Task: estimate the r2SCAN+rVV10 result for tetragonal Bi2Sr8Te5 [I4/mmm, tetragonal].
Answer: magnetic moment per formula unit 0.00 μB